First-principles data

| Formula | Symmetry | Functional | Linear CTE α_avg (300 K) [×10⁻⁶ K⁻¹] | Heat-capacity-weighted average of the mode Grüneisen parameters at 300 K | Heat capacity at constant pressure (300 K) [J/(mol K)] | Absolute entropy at 298.15 K [J/(mol K)] |
|---|---|---|---|---|---|---|
| Au1 Mg1 Sb1 | F-43m, No. 216 | PET-OMAD-S (machine-learned potential) | 18.58 | 2.206 | 74.58 | 120.30 |
| Bi1 Ca2 Mg1 N1 | P4/mmm, No. 123 | DFT (PBEsol) | 13.77 | 1.468 | 114.80 | 150.50 |